First-principles data

Formula & Space group & Functional & Remark & Result \\
\hline
orthorhombic Cs2Se4Zn3 & Ibam & r2SCAN+rVV10 & - & E above hull 0.0 meV atom⁻¹; E_coh 3.04 eV per atom; density 5.12 g/cm³ \\
cubic K2O6PuTm & Fm-3m & DFT-r2SCAN & 4f levels left out & E above hull 0.0 meV atom⁻¹; density 6.56 g/cm³; net magnetic moment excluding 4f moments 0.00 μB per formula unit \\
monoclinic NiNpO8Sc2 & C2/m & r2SCAN+U & - & E above hull 126 meV atom⁻¹; density 5.90 g/cm³; energy of formation including the spin-orbit interaction -2.817 eV per atom \\
C14H15IO4S & P-1 & r2SCAN+rVV10 & - & E above hull 218 meV atom⁻¹; E_coh 4.76 eV per atom; density 1.90 g/cm³; energy of formation including the spin-orbit interaction -0.218 eV per atom \\
orthorhombic CuScSe3Sn & Cmcm & DFT-r2SCAN & - & E above hull 50 meV atom⁻¹; E_coh 4.10 eV per atom; density 5.85 g/cm³; energy of formation including the spin-orbit interaction -0.968 eV per atom \\
Sr7SiN6 & Pbcn & DFT-r2SCAN & - & E above hull 0.0 meV atom⁻¹; E_coh 4.21 eV per atom; density 4.70 g/cm³ \\
monoclinic Co3F5O & P21 & r2SCAN+U & - & E above hull 51 meV atom⁻¹; density 4.71 g/cm³ \\
monoclinic CoMoO6Sr2 & C2/m & r2SCAN+U & - & E above hull 0.0 meV atom⁻¹; density 5.71 g/cm³ \\